Simulation summary

C30H30Dy2N2O16 in P-1
functional: r2SCAN+rVV10
electric field gradient (EFG) Vzz at nitrogen nuclei: -7.25 ×10²¹ V/m²
N quadrupolar asymmetry parameter ηQ: 0.13
modulus of the nitrogen nuclear quadrupole coupling e²Qq/h: 3.58 MHz
highest NQR transition frequency for N: 2.80 MHz

strontium calcium manganese oxide (Sr4Ca3MnO8) in R-3m
functional: r2SCAN+U
electric field gradient (EFG) Vzz at calcium nuclei: 1.50 ×10²¹ V/m²
Ca quadrupolar asymmetry parameter ηQ: 0.27
modulus of the calcium nuclear quadrupole coupling e²Qq/h: 1.48 MHz
highest NQR transition frequency for Ca: 0.315 MHz
electric field gradient (EFG) Vzz at manganese nuclei: 0.95 ×10²¹ V/m²
Mn quadrupolar asymmetry parameter ηQ: 0.00

Rb3ScSi2O7 in P63/mmc
functional: r²SCAN
electric field gradient (EFG) Vzz at scandium nuclei: 0.91 ×10²¹ V/m²
Sc quadrupolar asymmetry parameter ηQ: 0.00
modulus of the scandium nuclear quadrupole coupling e²Qq/h: 4.85 MHz
highest NQR transition frequency for Sc: 1.04 MHz
electric field gradient (EFG) Vzz at silicon nuclei: 2.98 ×10²¹ V/m²
Si quadrupolar asymmetry parameter ηQ: 0.00

Rb4AuI2Br in P2/m
functional: r2SCAN+rVV10
electric field gradient (EFG) Vzz at bromine nuclei: -1.32 ×10²¹ V/m²
Br quadrupolar asymmetry parameter ηQ: 0.02
modulus of the bromine nuclear quadrupole coupling e²Qq/h: 9.82 MHz
highest NQR transition frequency for Br: 4.91 MHz

titanium rhodium nitride (Ti2RhN) in R-3m
functional: r²SCAN
electric field gradient (EFG) Vzz at titanium nuclei: -0.52 ×10²¹ V/m²
Ti quadrupolar asymmetry parameter ηQ: 0.00
modulus of the titanium nuclear quadrupole coupling e²Qq/h: 3.10 MHz
highest NQR transition frequency for Ti: 0.663 MHz
electric field gradient (EFG) Vzz at rhodium nuclei: 2.26 ×10²¹ V/m²
Rh quadrupolar asymmetry parameter ηQ: 0.00

Cu4Zn2Ga3 intermetallic in C2/m
functional: r²SCAN
electric field gradient (EFG) Vzz at zinc nuclei: 5.08 ×10²¹ V/m²
Zn quadrupolar asymmetry parameter ηQ: 0.22
modulus of the zinc nuclear quadrupole coupling e²Qq/h: 15.0 MHz
highest NQR transition frequency for Zn: 4.46 MHz

Nb2Ni3Pt4 intermetallic in C2/m
functional: r²SCAN
electric field gradient (EFG) Vzz at niobium nuclei: 4.28 ×10²¹ V/m²
Nb quadrupolar asymmetry parameter ηQ: 0.55
modulus of the niobium nuclear quadrupole coupling e²Qq/h: 33.1 MHz
highest NQR transition frequency for Nb: 5.39 MHz

FrRbTe2 in Pnma
functional: r2SCAN+rVV10
electric field gradient (EFG) Vzz at francium nuclei: -6.17 ×10²¹ V/m²
Fr quadrupolar asymmetry parameter ηQ: 0.05
electric field gradient (EFG) Vzz at rubidium nuclei: -0.64 ×10²¹ V/m²
Rb quadrupolar asymmetry parameter ηQ: 0.07
modulus of the rubidium nuclear quadrupole coupling e²Qq/h: 2.08 MHz
highest NQR transition frequency for Rb: 1.04 MHz

hafnium niobium selenide (HfNb2Se6) in C2/m
functional: r2SCAN+rVV10
electric field gradient (EFG) Vzz at hafnium nuclei: -11.2 ×10²¹ V/m²
Hf quadrupolar asymmetry parameter ηQ: 0.91
modulus of the hafnium nuclear quadrupole coupling e²Qq/h: 912 MHz
highest NQR transition frequency for Hf: 178 MHz
electric field gradient (EFG) Vzz at niobium nuclei: -6.68 ×10²¹ V/m²
Nb quadrupolar asymmetry parameter ηQ: 0.61

NdOBr in P4/nmm
functional: r²SCAN
electric field gradient (EFG) Vzz at oxygen nuclei: 0.61 ×10²¹ V/m²
O quadrupolar asymmetry parameter ηQ: 0.00
modulus of the oxygen nuclear quadrupole coupling e²Qq/h: 0.376 MHz
highest NQR transition frequency for O: 0.113 MHz
electric field gradient (EFG) Vzz at bromine nuclei: -6.19 ×10²¹ V/m²
Br quadrupolar asymmetry parameter ηQ: 0.00

C13H19NO3 in P21
functional: r2SCAN+rVV10
electric field gradient (EFG) Vzz at nitrogen nuclei: -10.9 ×10²¹ V/m²
N quadrupolar asymmetry parameter ηQ: 0.08
modulus of the nitrogen nuclear quadrupole coupling e²Qq/h: 5.36 MHz
highest NQR transition frequency for N: 4.13 MHz

Ca12Cu5In intermetallic in Immm
functional: r²SCAN
electric field gradient (EFG) Vzz at indium nuclei: -5.16 ×10²¹ V/m²
In quadrupolar asymmetry parameter ηQ: 0.73
modulus of the indium nuclear quadrupole coupling e²Qq/h: 96.3 MHz
highest NQR transition frequency for In: 15.3 MHz